Calculated properties

| formula | space group | system | functional | remark | theoretical VBM–CBM gap [eV] | observed |
|---|---|---|---|---|---|---|
| Na2LaPrS4 | P2/m | - | HSE06 | 4f levels left out | 3.14 | - |
| HT-clinoenstatite MgSiO3 | - | - | GW (G₀W₀@r2SCAN) | - | 8.26 | MgSiO3 (enstatite, Pbca): band gap = 8.8 eV (300 K, normal-incidence specular reflectance) |
| hexagonal Ag5Sn | P-62m, #189 | +1% biaxial strain parallel to (0001) | HSE06 | - | 0.00 | - |
| zinc-blende GaSb | F-43m, #216 | at the r2SCAN+rVV10 geometry | GLLB-SC | - | 0.37 | band gap = 0.7 eV (cubic, 300 K) |
| Ba5Bi3O | I4/mcm | - | HSE06 | - | 0.44 | - |
| LiHfIrGe | F-43m | - | WC | - | 1.06 | - |
| orthorhombic MgZrZnGa | Pmmm, #47 | - | r2SCAN | - | 0.00 | - |
| tetragonal Ni3PdPt12 | P4/mmm, #123 | - | HSE06 | - | 0.00 | - |
| hexagonal NaSe | P-62m, #189 | - | r2SCAN | - | 0.00 | - |
| rhombohedral MgSn(CO3)2 | R-3, #148 | - | HSE06 | - | 4.92 | - |
| trigonal La3Te2S | P-3m1, #164 | P = 6 GPa | r2SCAN+SOC | - | 0.00 | - |
| tetragonal Bi2S3 | P-42_1c, #114 | - | HSE06 | - | 1.99 | Bi2S3 (phase not stated): band gap = 1.3 eV (direct, approximate) |
| orthorhombic BeSiN2 | Pna2_1, #33 | -0.5% biaxial strain parallel to (010) | DD-r2SCANH | - | 7.44 | - |
| monoclinic C4H12Cl4S2Zr | Cc, #9 | - | r2SCAN+rVV10 | - | 3.44 | - |
| Nd2Ni2In | P4/mbm | - | r2SCAN | 4f levels left out | 0.00 | - |
| orthorhombic Ba2HfZrF12 | C222, #21 | +1.5% biaxial strain parallel to (100) | M08-SO | - | 12.24 | - |
| monoclinic Tl2Sr2USe6 | C2/m, #12 | - | r2SCAN+rVV10 | - | 0.93 | - |
| CaWO4 | P2/c | - | DD-RSH-CAM | - | 6.08 | - |
| trigonal ScIn2N3 | P-3m1, #164 | -1.5% biaxial strain parallel to (0001) | PBEsol | - | 1.22 | - |
| BaGaAlSe4 | P4/nbm | +1.5% biaxial strain in the (001) plane, other dimensions held | HSE06 | - | 2.92 | - |
| Fe6PtPdNi2 | P4mm | -3% biaxial strain in the (001) plane | HISS | - | 0.00 | - |
| tetragonal Mg2Hg3Te5 | I-4m2, #119 | - | r2SCAN | - | 0.66 | - |
| Ca4AlTi3Si4O19F | P-1 | - | r2SCAN | - | 3.54 | - |
| monoclinic RbPb3Br7 | C2/m, #12 | - | HSE06 | - | 3.32 | - |